Compound & Symmetry & System & Method & Remark & Result \\
\hline
UBa₂Na₂O₂S₄ & P-1 & S-site F, site 2i at 0.32 0.66 0.82 & r2SCAN with HSE06 band edges & - & 300 K emission peak width (FWHM) for capture of a VBM hole by the 0 charge state 0.46 eV \\
BaLa2O4 & Fd-3m & O vacancy & r2SCAN with HSE06 band edges & further charges may be stable & 300 K emission peak width (FWHM) for capture of a VBM hole by the +1 charge state 0.47 eV \\